Calculated properties

Within r²SCAN+rVV10, TaTe5 (Cmcm, No. 63) is found to have a ħω_p (intraband, unscreened) of 3.41 eV, an unscreened plasma energy (minimum over polarisation directions) of 0.74 eV, a lowest-energy plasmon of 17.90 eV, a solar absorptance at zero transmittance of 51 %, a daylight transmittance of a 10 nm film of 36 % and a width of the hyperbolic region of 0.13 eV.